Computed values

Within HSE06 hybrid DFT, Ag3AsSe4 (P-43m) (-1.6% biaxial strain in the (111) plane) is found to have a cell volume per atom of 26.2 Å3/atom.

Within r2SCAN with HSE06 band edges, a H interstitial in CaBa2TeO6 (Fm-3m) (in the growth that favours it most) is found to have a formation energy (E_F = E_g/2) of 1.33 eV.